Computed values

| Crystal | Symmetry | System | Theory | Volume [Å^3/atom] |
|---|---|---|---|---|
| Fe4Ti2SiGe | P4/mmm | 1 + 1 superlattice | PBEsol | 11 |
| CaAg2Sn2 | C2/m | - | r2SCAN | 24 |